{"formula": "C8Hf5Ta7", "sg": "#160", "xc": "DFT-r2SCAN", "total magnetic moment per atom [Bohr magnetons per atom]": 0.0}
{"formula": "InNdPt", "sg": "#189", "xc": "DFT-r2SCAN", "average net Bader charge per Nd atom [e]": 1.55, "average net Bader charge per Pt atom [e]": -1.66, "average net Bader charge per In atom [e]": 0.11}
{"formula": "KMn2PdBr8", "sg": "P-1", "xc": "DFT-HSE06", "calculated bandgap [eV]": 1.3}
{"formula": "C3Sc4", "sg": "#220", "case": "mobile electrons", "xc": "r2SCAN + spin-orbit coupling", "remark": "The undoped crystal's own electrons and holes change the coefficient by 10 μV/K or more up to 10¹⁸ per cm³ at 600 K and up to 10¹⁹ at 900 K, and the second set's often at heavier doping and lower temperature too. Those values, of which some even have their sign reversed, hang on the gap, and on giving electrons and holes the same relaxation time. r2SCAN usually makes a gap too narrow. HSE06 gives these bands a gap of 1.01 eV", "Seebeck coefficient S at T = 900 K and doping concentration 1e+18 cm⁻³ [μV K⁻¹]": 234, "Seebeck coefficient S at T = 900 K and doping concentration 1e+19 cm⁻³ [μV K⁻¹]": -167, "Seebeck coefficient S at T = 900 K and doping concentration 1e+20 cm⁻³ [μV K⁻¹]": -347, "Seebeck coefficient S at T = 900 K and doping concentration 1e+21 cm⁻³ [μV K⁻¹]": -195}
{"formula": "GaLa3O6", "sg": "#36", "case": "oxygen monovacancy (V_{O}), site 8b at 0.16 0.01 0.27, in the growth that favours it most", "xc": "r2SCAN with HSE06 band edges", "remark": "further charges may be stable", "defect formation energy at the valence band maximum (q = +2) [eV]": -4.98, "defect formation energy at the valence band maximum (q = +1) [eV]": -1.46, "defect formation energy at the valence band maximum (q = 0) [eV]": 3.18}
{"formula": "Ag2SiTe3", "sg": "#44", "xc": "MACE-MPA-0 (machine-learned potential)", "remark": "without LO-TO splitting", "highest optical phonon frequency at Γ [cm⁻¹]": 320}
{"formula": "SrIr2In2", "sg": "I4/mmm", "xc": "DFT-r2SCAN", "formation enthalpy [eV per atom]": -0.4}
{"formula": "CoGa4Sc5", "sg": "#123", "case": "-3% biaxial strain in the (001) plane, other dimensions held", "xc": "DFT-PBEsol", "nearest-neighbor distance averaged over all atoms [Å]": 2.761, "shortest Ga nearest-neighbour distance [Å]": 2.808, "longest Ga bond length in the first coordination shell [Å]": 3.531}